{"compound": "Sn2VI6", "space_group": "No. 12", "method": "r2SCAN+U+rVV10", "nearest neighbours (V–I) [Å]": 2.89, "nearest neighbours (Sn–I) [Å]": 3.12}
{"compound": "CaIr2Al2", "space_group": "P4/nmm", "method": "DFT (r2SCAN)", "nearest neighbours (Ir–Al) [Å]": 2.45, "nearest neighbours (Ca–Ir) [Å]": 3.20}